Calculated properties

crystal	symmetry	method	result
trigonal MnThI6	P-31m	HSE06 hybrid DFT	sizes of the largest moments within atomic spheres (Mn) 4.62 μB
MnAl2I6Br2	C2/m	HSE06 hybrid DFT	sizes of the largest moments within atomic spheres (Mn) 4.59 μB
tetragonal FeOsO4	I41md	HSE06 hybrid DFT	sizes of the largest moments within atomic spheres (Fe) 3.97 μB; sizes of the largest moments within atomic spheres (Os) 1.29 μB; sizes of the largest moments within atomic spheres (O) 0.14 μB
Sr2CoFeO6	I4/mmm	HSE06 hybrid DFT	sizes of the largest moments within atomic spheres (Fe) 3.25 μB; sizes of the largest moments within atomic spheres (Co) 2.63 μB; sizes of the largest moments within atomic spheres (O) 0.16 μB